DFT results

DFT-r2SCAN predicts that ZrAu₂Al₂ (space group No. 129) has an avg. Im ε_inter for λ from 800 to 2500 nm of 29.